Computed values

Crystal, Space group, Case, Method, HSE06 defect acceptor level above the VBM [eV], HSE06 formation energy of H_i⁺ at the VBM (H2 gas reference) [eV]
Cu2HgSiTe3Se, Cm, interstitial H, the study of a defect in HSE06 (with r2SCAN+rVV10's lattice and size correction), 0.50, 1.27